DFT results

Task: estimate the PBEsol, with the gap widened to HSE06's result for CuZn<sub>2</sub>AlTe<sub>4</sub> (I-42m).
Answer: optical dielectric constant ε<sub>∞</sub> with the gap opened to match HSE06 7.6 and static dielectric constant ε<sub>0</sub> with a scissor correction to the HSE06 gap 9.9

Q: What does r2SCAN give for Y<sub>3</sub>AsS<sub>2</sub> (Immm)?
A: The N(E<sub>F</sub>) is 0.38 per eV per atom.